First-principles data

rhombohedral SnSrB₂S₆ in #148 by r2SCAN meta-GGA → electron Frohlich coupling 2.93, electron polaron binding 68 meV, electron polaron mass 1.8 m_e, hole Frohlich coupling 2.82, hole polaron binding 66 meV, hole polaron mass 1.8 m_e